[r²SCAN] ZnAg2Hf2F14 (No. 12): shortest bond length from F to its first coordination sphere = 1.978 Å, distance from F to its farthest first-shell neighbor = 2.139 Å